{"formula": "HfSiO4", "sg": "I41/amd", "xc": "LDA", "volume of the conventional unit cell (24 atoms) [Å³]": 251.5, "volume per atom [Å³]": 10.48}
{"formula": "Al5Ga2P6As", "sg": "R3m", "xc": "GFN1-xTB (tight binding)", "unit cell volume (hexagonal axes, Z = 3) [Å³]": 913.8}